DFT results

compound, symmetry, method, result
cubic Cu6LuNaO8, "Pm-3, cubic", "harmonic phonons (r2SCAN+U, with PBEsol+U's Born charges)", ratio of the lowest phonon gap's upper edge to its lower (1 if there is no gap) by r2SCAN+U 1; zero-point energy by r2SCAN+U 59.7 meV per atom; vibrational entropy at 298 K by r2SCAN+U 326 J/(mol K); harmonic heat capacity at 298 K by r2SCAN+U 320 J/(mol K)
orthorhombic TiAlBO5, "Pnnm, orthorhombic", "r2SCAN+U, harmonic", ratio of the lowest phonon gap's upper edge to its lower (1 if there is no gap) by r2SCAN+U 1.02; zero-point energy by r2SCAN+U 98.1 meV per atom; vibrational entropy at 298 K by r2SCAN+U 93.6 J/(mol K)